hexagonal Sc₃Ru₂PdIn₃ in P6̄2m by r²SCAN -> average interband ε₂ between 800 and 2500 nm 43
stillwellite-type strontium borophosphate by r²SCAN (remark: signs depend on the cell's orientation) -> d11 (SHG) 0.11 pm/V